Computed values

Cu(IO₃)₂·2H₂O [P2₁/c] | r2SCAN+rVV10 | E_vac − E_CBM (monolayer): 5.42 eV | layer thickness z_max − z_min from atomic coordinates: 6.14 Å | stacking period per layer in the parent crystal: 6.47 Å | shortest distance between atoms in adjacent layers: 1.61 Å